Simulation summary

At the DFT-r2SCAN level, NdMoO4Br (P-1) shows an electron mass (at 19° from the normal to the ab plane) of 1.1 m_e, an electron mass (at 10° from the normal to the ac plane) of 1.6 m_e and an electron mass (at 11° from a) of 1.8 m_e. According to r²SCAN+rVV10, CaMgAsBr (R-3m) has an electron mass (in the ab plane) of 0.33 m_e and an electron mass (along c) of 1.9 m_e.